Crystal	Space group	Case	Theory	Result
zirconium indium nitride (Zr4In2N)	I4_1/amd	neutral Zr vacancy, Wyckoff position 8e at (0, 0.25, 0.79), Zr-rich limit	DFT (r2SCAN)	formation energy before relaxation 2.09 eV; ΔM_net 0.0 Bohr magnetons
β-BaB4O7	-	neutral B vacancy, 8d site (0.16, 0.0, 0.72), B-rich conditions	DFT (r2SCAN)	formation energy before relaxation 11.60 eV; ΔM_net 1 Bohr magnetons
intermetallic CaAuGa	Pnma	neutral Ga vacancy, Ga-rich regime	DFT (r2SCAN)	formation energy before relaxation 1.49 eV
Zn2Si2As3P	C2	neutral P vacancy, P-rich regime	DFT (r2SCAN)	formation energy before relaxation 3.84 eV